orthorhombic In<sub>5</sub>TiSc<sub>6</sub> (Cmmm) / r2SCAN meta-GGA / G-modulus 36.3 GPa / modulus of elasticity in tension 93.7 GPa / Poisson's ratio 0.29 / crystal density 5.57 g cm⁻³ / hydrostatic bulk modulus 74.4 GPa / universal elastic anisotropy index 3.3